First-principles data

Task: estimate the r²SCAN result for GaZnZr in No. 62.
Answer: unit cell volume (Z = 4) 204.2 Å³